Computed values

At the r2SCAN+rVV10 level, Ti₃Te₄ (space group P6₃/m) shows an energy above hull (E_hull) of 12 meV/atom, a cohesive energy of 4.40 eV atom⁻¹, a density of states at the Fermi energy of 0.42 per eV per atom, a band value of the electronic specific heat coefficient of 7.00 mJ/(mol K²), a mass density of 5.85 g/cm³ and a ΔEf with SOC of -0.856 eV atom⁻¹.